## CsI6LaLi2 in R-3, #148
r²SCAN+rVV10 results
E_hull: 50 meV per atom
atomisation energy per atom: 3.27 eV per atom
density: 3.77 g/cc
DFT+SOC formation energy: -1.556 eV per atom

## Fr2K4O5Zn2 in C2/m, #12
r²SCAN results
average volume per atom: 21 Å³/atom

## CsHoTe2 in R-3m, no spin
r²SCAN+rVV10 results
average volume per atom: 38 Å³/atom

## GaPd4Sr2Zn3 in P-4m2, #115
r²SCAN results
volume-normalized absorption cross section of a small nanosphere in water (400–700 nm): 29 μm²/μm³
volume-normalized absorption cross section of a small nanosphere in water (700–1350 nm): 4.4 μm²/μm³

## Ca2Cu in C2/m, #12
r²SCAN results
shortest Cu–Cu bond length: 2.47 Å
shortest Ca–Cu bond length: 2.98 Å

## film of tetragonal MgSiAs2(001) on tetragonal AlGaAs2(001) [zincblende (100)], lattice match 3
r²SCAN+rVV10 results
closest approach of atoms across the junction: 2.36 Å

## Cu3F7Na in C2/c, #15
r²SCAN+U results
E_hull: 4 meV per atom
density: 4.42 g/cc

## Pb/W-doped TiO2 glass (8 cation % Pb and 8 cation % W)
r²SCAN results
remark: a learned potential made the glass
static dielectric constant: 29.8

## orthorhombic O12W3Y2 in Pbcn, #60, Mg_Y
r²SCAN with HSE06 band edges results
remark: further charges may be stable
ε(0/-) − E_v: 1.66 eV
E_c − ε(0/-): 4.50 eV

## Gd2Be3W2O12 in I41/acd
r²SCAN, with HSE06's ε∞ results
low-frequency dielectric constant: 22

## BNdPt3 in P4mm, #99, electrons as charge carriers
HSE results
maximum power factor divided by relaxation time at 300 K: 0.12 ×10¹⁰ W/(m K² s)
maximum power factor divided by relaxation time at 600 K: 0.28 ×10¹⁰ W/(m K² s)
maximum power factor divided by relaxation time at 900 K: 0.46 ×10¹⁰ W/(m K² s)

## B2MgO6Sr2 in C2/m, #12
r²SCAN results
elastic constant C44: 24.3 GPa
elastic constant C55: 42.5 GPa
elastic constant C66: 85.5 GPa
elastic constant C15: 17.6 GPa
elastic constant C25: 0.4 GPa
elastic constant C35: 2.2 GPa

## Se3Y2 in Fddd, #70, (103)-oriented surface, Se3Y2-terminated, with Se3Y2 beneath
r²SCAN+rVV10 results
vertical relaxation of surface yttrium (negative towards the centre of the slab): -0.14 Å

## As2Ca2OSr2 in I4/mmm, #139, (110)-oriented surface, terminated by a half-occupied layer of Ca, with Sr2As2O beneath, from the bulk band edges
r²SCAN+rVV10 results
CBM depth below vacuum: 1.1 eV

## MgZr2C in P63/mmc
r²SCAN results
B: 90.5 GPa

## SrBi2O4 in C2/m, (201) surface, ending in Bi over O
r²SCAN+rVV10 results
vertical relaxation of surface bismuth (negative towards the centre of the slab): 0.02 Å